tetragonal Nb2Cu (space group I4/mcm) was studied in PET-MAD-S 1.6 (machine-learned potential), where its volume of the unit cell (12 atoms) equals 192.5 Å³.
Within PBEsol+D3, wurtzite GaSb is found to have a volume of the unit cell (Z = 2) of 114.2 Å³.